Calculated properties

SnO (space group Cmce); r2SCAN+rVV10; theoretical density 6.33 g/cm3; E_hull (compound itself excluded from the hull) 191 meV per atom; crystal binding energy relative to isolated atoms 4.43 eV atom⁻¹ [measured: SnO (tetragonal, P4/nmm): density 6.45 g/cm³ (298 K), cohesive energy 4.3188 eV per atom (0 K)]
hematophanite-type Pb4Fe3O8Br; r2SCAN+U; ΔHf -1.47 eV atom⁻¹
Ba3CuPdO5 (space group Cmmm); r²SCAN; theoretical density 6.17 g/cm3; crystal binding energy relative to isolated atoms 4.83 eV atom⁻¹
Li3Mn2NiP3 (space group P4/nmm); r²SCAN; theoretical density 3.38 g/cm3; E_hull (compound itself excluded from the hull) 53 meV per atom; crystal binding energy relative to isolated atoms 3.58 eV atom⁻¹; DOS(EF) 0.16 per eV per atom
Li2BO2F (space group Pmc21); HSE; total magnetic moment per atom 0.00 μ_B/atom
MnO2 (space group Cmcm); r2SCAN+U; total magnetic moment per atom 0.00 μ_B/atom
M-Nb2O5 (space group I4/mmm); HSE; calculated band gap Eg 2.86 eV [measured: Nb2O5 (phase not stated): band gap 3.4 eV (n-type)]
Ca2TiO4 (space group Fddd); HSE; calculated band gap Eg 5.27 eV
ZnHfF6 (space group R-3); HSE; calculated Eg (direct) 9.16 eV
K2HfCl6 (space group I4/m); r2SCAN+rVV10; frequency of the highest optical mode at q = 0 neglecting LO–TO splitting 339 1/cm; phonon frequency ω of the strongest Raman-active mode with 120 < ω < 400 cm⁻¹ 171 1/cm; Raman scattering efficiency of the strongest peak in the 120–400 cm⁻¹ range 140.0 10⁻⁹ per cm and steradian; total Raman scattering efficiency in the 120–400 cm⁻¹ range (excluding LO modes) 345.3 10⁻⁹ per cm and steradian; integrated intensity of the dominant Raman line in the 120 to 400 cm⁻¹ window normalised to the sum over all lines above 50 cm⁻¹ (LO lines excluded) 39 %
Na4B2O5 (space group Cmcm); r²SCAN; ΔHf -2.22 eV atom⁻¹
ThPb (space group I41/amd); r2SCAN+rVV10; theoretical density 12.06 g/cm3; E_hull (compound itself excluded from the hull) 130 meV per atom; crystal binding energy relative to isolated atoms 5.09 eV atom⁻¹; DOS(EF) 0.85 per eV per atom [measured: density 12.51 g/cm³ (tetragonal, related to α-ThSi2, X-ray density, X-ray powder diffraction)]
hexagonal antiperovskite Ba3SbN (space group P63/mmc); r2SCANh; ΔHf -1.10 eV atom⁻¹
A15 Mo3Ge; GGA-PBE (remark: doubtful); density of states N(E) averaged over approximately EF ± 0.2 eV 0.468 states/eV per atom
KGaO2 (space group I-42d); r²SCAN; theoretical density 3.88 g/cm3; E_hull (compound itself excluded from the hull) -139 meV per atom; crystal binding energy relative to isolated atoms 4.39 eV atom⁻¹ [measured: KGaO2 (Pbca): density 3.78 g/cm³]
RbNaY2Te4 (space group R-3m); HSE; calculated band gap Eg 1.98 eV
Lu3GaO6 (space group R-3); r²SCAN; r2SCAN electronic dielectric constant 3.88
WGeSi (space group I4mm); r²SCAN; lowest zone-center optical phonon frequency (negative if imaginary) 184.9 1/cm
Ta2NbN3 (space group P-6); GGA-PBEsol; lowest zone-center optical phonon frequency (negative if imaginary) 150.0 1/cm; phonon-limited in-plane resistivity ρab at 300 K 11.19 μΩ·cm; c-axis ρe-ph at 300 K 11.41 μΩ·cm; λe-ph 0.117; mean free path of electrons at 300 K 31.65 nm
Li2MgCdSb2 (space group P-4m2); HSE; ΔHf -0.57 eV atom⁻¹
NbMoReS6 (space group Cm), two-dimensional crystal, thickness of 2 layers; r2SCAN+D3(BJ)-ATM; cleavage energy Ecl 0.32 J m⁻²
GaScN2 (space group P3m1); GGA-PBEsol; static dielectric constant κ 12.9
AlB3N4 (space group P-43m), strained +3.38% in shear between [110] and [001]; GFN1-xTB (tight binding); ΔE vs. the undeformed cell 5.543 meV per atom; shearing stress (τ) 7.259 GPa
Rb2CoPtCl6 (space group P4/mmm); r2SCAN+U+rVV10; theoretical density 4.44 g/cm3; E_hull (compound itself excluded from the hull) 109 meV per atom
VCrB3 (space group Cmcm), spin-restricted; r²SCAN; theoretical density 5.67 g/cm3; crystal binding energy relative to isolated atoms 5.98 eV atom⁻¹; DOS(EF) 0.477 per eV per atom
InAlP2 (space group P3m1), -3% biaxial strain in the (0001) plane; GGA-PBEsol; CBM effective mass 0.36 m_e
BiSbSeTe2, two-dimensional crystal, uniaxially strained in-plane by +4.5%, normal to a shortest lattice vector, remaining dimensions unchanged; PW91; E_vac − E_VBM 5.12 eV
K2PdH5 (space group I4/mmm); r2SCAN+rVV10; total magnetic moment per atom 0.00 μ_B/atom
TlPt2S3 (space group P-3m1); r2SCAN, of the electrons alone, at long wavelengths; refractive index anisotropy (Δn) 0.138; refractive index 3.814
Na2CaBiH (space group P4/mmm); HSE; mean atomic volume 22.6 A^3/atom
FeSiO4 (space group I-4); r2SCAN+U; ΔHf -1.96 eV atom⁻¹
CdNiTe (space group F-43m); r²SCAN; total magnetic moment per atom 0.00 μ_B/atom